C2/c Ta2O5(100) on R-3c LaAlO3(0001) / r2SCAN+rVV10 with HSE06 band edges / valence offset (film less substrate): 0.97 eV / conduction offset (film less substrate): 0.41 eV
CuIrRhTi in Pmmm / r²SCAN / states at the Fermi level: 0.81 per eV per atom
CoZnO2 in P3m1 / r2SCAN+U / largest atomic moment: 2.46 μB / lead of parallel spins over the best other order: -51 meV per magnetic atom
CaZrTeO6 in P-31c, holes / r2SCAN with spin–orbit coupling (remark: The holes are so heavy that they may hop rather than move in bands, which the calculation assumes) / highest power factor over relaxation time (300 K): 21 ×10¹⁰ W/(m K² s) / highest power factor over relaxation time (600 K): 23 ×10¹⁰ W/(m K² s) / highest power factor over relaxation time (900 K): 22 ×10¹⁰ W/(m K² s)